Calculated properties

formula & case & method & remark & result \\
\hline
Si$_{0.4}$N$_{0.4}$O$_{0.2}$ glass & point defect P$_\text{O}$, averaged over sites, E$_{F}$ = E$_{VBM}$, chemical potentials from black P and the O$_{2}$ molecule & r2SCAN & the same calculation in HSE06 failed its lab check in oxides; a learned potential made the glass & defect formation energy (q = +1) 6.11 eV; defect formation energy (q = 0) 7.02 eV; defect formation energy (q = -1) 8.52 eV \\
ordered crystalline InGaZnO$_{4}$ & point defect V$_\text{O}$[0] (on the site with bonds of Zn 1.98, In 2.15, In 2.17, In 2.17 Å), neutral charge state & r2SCAN & this method missed its lab check & formation energy relative to ½ O$_{2}$(g) 4.37 eV \\
RbBr & neutral Br vacancy, rock-salt, charge 0, unpaired electrons: 1 & r2SCAN & this method missed its lab check & formation energy relative to ½ Br$_{2}$(g) 4.46 eV \\
La$_{0.1818}$Si$_{0.1818}$O$_{0.6364}$ glass & point defect Ta$_\text{La}$, site-averaged value, E$_{F}$ = E$_{v}$, elemental references Ta (bcc) and La (dhcp, ABAC stacking) & r2SCAN & the same calculation in HSE06 failed its lab check; a learned potential made the glass & defect formation energy (q = +2) -1.66 eV; defect formation energy (q = +1) 1.63 eV; defect formation energy (q = 0) 5.41 eV; defect formation energy (q = -1) 9.43 eV \\
Al$_{0.25}$Hf$_{0.125}$O$_{0.625}$ glass & point defect Y$_\text{Hf}$, averaged over sites, E$_{F}$ = E$_{VBM}$, μ_Y and μ_Hf from the hcp metals & r2SCAN & the same calculation in HSE06 failed its lab check; a learned potential made the glass & defect formation energy (q = 0) 2.45 eV; defect formation energy (q = -1) 2.74 eV \\
amorphous GeO2 & Re on Ge's site, mean over sites, Fermi level at the valence band's top, against hcp Re and Ge & r2SCAN & the same calculation in HSE06 failed its lab check; a learned potential made the glass & defect formation energy (q = +2) -1.29 eV; defect formation energy (q = +1) 0.06 eV; defect formation energy (q = 0) 2.69 eV; defect formation energy (q = -1) 6.12 eV \\